tetragonal H₆NaPrRu in P4₂/mmc, #131
functional: PET-OMat-S (machine-learned potential)
unit cell volume: 193.0 Å³
number of formula units Z: 2
volume per atom: 10.72 Å³

cubic AgSc₂Sn in Fm-3m, #225
functional: hybrid DFT (HSE06)
cell volume V (Z = 4): 339.0 Å³
volume per atom: 21.19 Å³

hexagonal Au₂Cs in P6/mmm, #191
functional: PBE+D3
unit cell volume (Z = 1): 100.9 Å³
volume per atom: 33.64 Å³

monoclinic ordered Mg₀.₂Cd₀.₄Hg₀.₄Te in C2/m, #12
functional: SevenNet-l3i5 (machine-learned potential)
volume of the conventional unit cell (20 atoms): 578.7 Å³

W in Pm-3n
functional: PET-OMat-S (machine-learned potential)
volume of the conventional unit cell: 131.4 Å³
number of atoms in the cell: 8
volume per atom: 16.42 Å³

monoclinic NiO₃Pd in C2/m, #12
functional: r2SCAN+U
unit cell volume: 224.8 Å³
number of atoms in the cell: 20

orthorhombic Ba₂BiO₉Pb₂Sc in Cmmm, #65
functional: DFT-PBEsol
unit-cell volume (30 atoms): 445.4 Å³
volume per atom: 14.85 Å³

rhombohedral CrMgP in R-3m, #166
functional: DFT (r2SCAN)
volume of the unit cell (hexagonal axes, 18 atoms): 321.5 Å³

Ca2Pd2O5 in Pbam
functional: DFT (r2SCAN)
unit cell volume (72 atoms): 903.6 Å³
volume per atom: 12.55 Å³

tetragonal Ge₂Pd₂Y in I4/mmm, #139
functional: PET-OMat-S (machine-learned potential)
cell volume (10 atoms): 185.7 Å³

orthorhombic IrSiTi in Pnma, #62
functional: DFT (r2SCAN)
cell volume V: 173.5 Å³
number of formula units Z: 4

marcasite-type N₂Ru
functional: DFT (r2SCAN)
unit cell volume: 53.86 Å³
number of atoms in the cell: 6

rhombohedral AuGeP in R3m, #160
functional: DFT (r2SCAN)
volume of the conventional unit cell (hexagonal axes, 9 atoms): 196.2 Å³

orthorhombic Cs₄Pb₂Sn₇ in Imm2, #44
functional: DFT (r2SCAN)
unit cell volume (26 atoms): 1211 Å³

TlSbS3 in Cmc21
functional: vdW-DF3-opt2
cell volume V: 485.1 Å³
number of atoms in the cell: 20

orthorhombic BiNbO₄ in Cmcm, #63
functional: r2SCAN+rVV10
unit cell volume: 334.6 Å³
number of formula units Z: 4

HgPbF6 in R-3
functional: DFT-PBEsol
volume of the unit cell (hexagonal axes): 400.3 Å³
number of formula units Z: 3

orthorhombic Fe₆Ga₆Hf in Immm, #71
functional: DFT (LDA)
conventional cell volume (26 atoms): 329.9 Å³
volume per atom: 12.69 Å³

orthorhombic BeCdSSe in Pmn2₁, #31
functional: DFT-PBEsol
unit-cell volume (8 atoms): 162.9 Å³

orthorhombic ordered Hf₀.₅Ti₀.₅O₂ in P2₁2₁2, #18
functional: MACE-MPA-0 (machine-learned potential)
unit cell volume: 137.9 Å³
number of atoms in the cell: 12
volume per atom: 11.49 Å³

Sr4CaO5 in I4/m
functional: DFT (r2SCAN)
unit cell volume (20 atoms): 329.8 Å³

monoclinic Nb₂PtS₇ in C2/m, #12
functional: r2SCAN+D4
unit cell volume: 790.8 Å³
number of formula units Z: 4

Ti3F6Br2Cl4 in C2/m
functional: PBE+D3(BJ)
cell volume V: 708.4 Å³
number of formula units Z: 2
volume per atom: 23.61 Å³

rock-salt BaS in Fm-3m
functional: DFT-PBE
unit-cell volume: 267.9 Å³
number of formula units Z: 4

TiZn in P4/mmm
functional: DFT (r2SCAN)
cell volume (Z = 1): 30.76 Å³

CuScSe2 in P3m1
functional: DFT (r2SCAN)
cell volume V: 83.64 Å³
number of formula units Z: 1

trigonal AlF₆LiRb₂ in P-3m1, #164
functional: DFT (r2SCAN)
cell volume V: 145.8 Å³
number of atoms in the cell: 10

trigonal C₅Mo₂Si₂Ta in P3m1, #156
functional: r2SCAN+SOC
cell volume (Z = 1): 120.5 Å³
volume per atom: 12.05 Å³

tetragonal AgAsSc₂Se₂ in I-4m2, #119
functional: vdW-DF-C09
cell volume (12 atoms): 326.4 Å³

cubic H₂Lu
functional: PBEsol+SOC
volume of the unit cell (12 atoms): 122.1 Å³
volume per atom: 10.18 Å³

orthorhombic CoNi₃Ti₄ in Amm2, #38
functional: DFT (r2SCAN)
unit cell volume: 213.0 Å³
number of formula units Z: 2
volume per atom: 13.31 Å³

CoNi3Si8 in C2/m
functional: DFT-PBE
unit cell volume (Z = 2): 316.2 Å³